DFT results

Formula, Symmetry, Method, AFQMC cohesive energy [eV atom⁻¹], Ratio of the correlation contribution to the total cohesive energy [%]
MgPtO3, R3c, AFQMC on cohesion (with the RPA's size correction), 4.686, 52